First-principles data

[GGA-PBEsol] Ti2Si3C5 (P3m1): conventional cell volume = 113.1 Å³, number of atoms in the cell = 10
[r2SCAN+rVV10] Lu6Al2O (Fm-3m): unit cell volume = 781.0 Å³, number of atoms in the cell = 36, volume per atom = 21.69 Å³
[GGA-PBEsol] Ag₂SbGaTe₄ (C2): unit cell volume (Z = 2) = 525.8 Å³
[r2SCAN+U+rVV10] MnAgK₂Cl₅ (Cmc2₁): volume of the unit cell = 899.6 Å³, number of atoms in the cell = 36
[LDA] Ni₂Mn (P3̄m1): unit cell volume (3 atoms) = 30.00 Å³
[HSE] CaMgIn (P4/nmm): unit cell volume (6 atoms) = 169.4 Å³
[SevenNet-l3i5 (machine-learned potential)] LiAg4H5 (I4/m): cell volume V = 215.4 Å³, number of formula units Z = 2
[r²SCAN] ZrNbBe2 (Amm2): unit cell volume = 118.3 Å³, number of formula units Z = 2, volume per atom = 14.79 Å³
[r²SCAN] InMgIO₆ (P3̄1c): unit cell volume (Z = 2) = 212.9 Å³
[HSE] trirutile lithium hexafluorotitanate: volume of the unit cell (Z = 2) = 194.2 Å³
[r2SCAN+D3(BJ)] double perovskite BiLuBa₂O₆: cell volume V (Z = 4) = 615.5 Å³
[r²SCAN] IrTa (Pm3̄m): cell volume V = 32.68 Å³, number of formula units Z = 1, volume per atom = 16.34 Å³
[optB86b-vdW] Be₂TiC₂ (P3̄m1): unit cell volume (Z = 1) = 40.55 Å³, volume per atom = 8.110 Å³
[r2SCAN+D3(BJ)] GaB₇P₈ (Pmm2): volume of the conventional unit cell (Z = 1) = 274.4 Å³, volume per atom = 17.15 Å³
[HSE] cadmium pyroantimonate (C2/m): cell volume V = 346.3 Å³, number of atoms in the cell = 22
[r²SCAN] chromium(IV) fluoride (R3̄): unit-cell volume (hexagonal axes, 45 atoms) = 572.4 Å³, volume per atom = 12.72 Å³
[r2SCAN+D3(BJ)-ATM+SOC] CaRh3GaGe (P-6m2): volume of the conventional unit cell = 101.7 Å³, number of formula units Z = 1, volume per atom = 16.94 Å³
[MACE-MPA-0 (machine-learned potential)] YIn₃Sb₂Se₆ (Cm): unit cell volume = 712.1 Å³, number of atoms in the cell = 24
[PET-OMat-S (machine-learned potential)] CeH3O3 (P63/m): unit-cell volume = 142.5 Å³, number of atoms in the cell = 14
[HSE] ZnGe4O9 (C2): cell volume = 322.9 Å³, number of atoms in the cell = 28
[r²SCAN] WCd₂MgN₄ (I4̄2m): volume of the unit cell = 232.5 Å³, number of atoms in the cell = 16
[PET-OMat-S (machine-learned potential)] CoMnC₂O₆ (R3̄) (remark: not the ground state): cell volume (hexagonal axes, 30 atoms) = 306.2 Å³, volume per atom = 10.21 Å³
[r²SCAN] Pt₅Te₄ (P2₁/c): unit-cell volume (18 atoms) = 393.3 Å³
[PET-OMAD-S (machine-learned potential)] RbZn4As3 (P4/mmm): unit-cell volume = 173.9 Å³, number of atoms in the cell = 8